self-consistent phonons (a learned potential corrected by r2SCAN+rVV10, on DFT's structure as the potential relaxed it when warm) gives Cd2SiS4 (Pnma) (temperature: 300) a SCPH vibrational entropy S_vib at 300 K (r2SCAN-corrected potential) of 217.0 J/(mol K), a SCPH stabilisation temperature with a machine-learned force field corrected to the r2SCAN level of 0.0 K and a SCPH anharmonicity σ at T = 300 K excluding zero-point fluctuations (interatomic potential corrected to the r2SCAN level) of 0.23.
PBEsol gives CsLiSe (P4/nmm) a heat capacity C_p at 300 K of 72.90 J/(mol K), an entropy (298.15 K) of 120.30 J/(mol K), a polarization-averaged long-wavelength refractive index of 2.145 and a signed birefringence (n_ε − n_ω) of -0.076.
PBEsol+DMFT predicts that Ta2W3Mo4 (P-3m1) has a γ_el of 8.640 mJ/(mol K²).
r2SCAN gives Cu7Ge (Fm-3m) a heat capacity C_v at 50 K of 54.4 J/(mol K), a heat capacity C_v at 100 K of 131.2 J/(mol K), a heat capacity C_v at 200 K of 177.6 J/(mol K), a heat capacity C_v at 298 K of 189.6 J/(mol K), a heat capacity C_v at 600 K of 196.8 J/(mol K) and a heat capacity C_v at 1000 K of 198.4 J/(mol K).
PBEsol+DMFT gives Ba2TaNbO6 (Fm-3m) a γ_el of 8.97 mJ/(mol K²).
r2SCAN gives CsRh2O4 (Pmmn) an E_above_hull of 0.0 meV/atom, an atomization energy per atom of 4.46 eV atom⁻¹, a Fermi-level density of states of 0.55 per eV per atom, a γ_band of 9.03 mJ/(mol K²) and a mass per unit volume of 5.93 g/cm3.
r2SCAN gives Y2Sc2CSb2 (I4/mmm) an E_above_hull of 0.0 meV/atom, an atomization energy per atom of 5.25 eV atom⁻¹, a Fermi-level density of states of 0.56 per eV per atom, a γ_band of 9.24 mJ/(mol K²), a mass per unit volume of 5.49 g/cm3 and an energy of formation including the spin-orbit interaction of -1.102 eV atom⁻¹.
r2SCAN predicts that Sc3Pt7Si4 (C2/m) has an E_above_hull of 27 meV/atom, an atomization energy per atom of 6.16 eV atom⁻¹, a Fermi-level density of states of 0.41 per eV per atom, a γ_band of 13.3 mJ/(mol K²), a mass per unit volume of 12.04 g/cm3 and an energy of formation including the spin-orbit interaction of -1.103 eV atom⁻¹.
r2SCAN gives CeIn2 (Imma) an E_above_hull of 0.0 meV/atom, an atomization energy per atom of 3.51 eV atom⁻¹, a Fermi-level density of states of 0.48 per eV per atom, a γ_band of 3.42 mJ/(mol K²) and a mass per unit volume of 7.37 g/cm3.
r2SCAN gives YMgPt (P-62m) an E_above_hull of 7 meV/atom, an atomization energy per atom of 4.85 eV atom⁻¹, a Fermi-level density of states of 0.78 per eV per atom, a γ_band of 5.55 mJ/(mol K²), a mass per unit volume of 8.04 g/cm3 and an energy of formation including the spin-orbit interaction of -0.995 eV atom⁻¹.
r2SCAN, quasi-harmonic to first order, at constant pressure, with the electrons' part, if any predicts that CaHfN2 (R-3m) has a r2SCAN isobaric heat capacity at 300 K of 80.4 J/(mol K).
r2SCAN predicts that CoNi6Cu2 (P-6m2) has an E_above_hull of 91 meV/atom, an atomization energy per atom of 4.41 eV atom⁻¹, a Fermi-level density of states of 0.93 per eV per atom, a γ_band of 19.62 mJ/(mol K²) and a mass per unit volume of 9.16 g/cm3.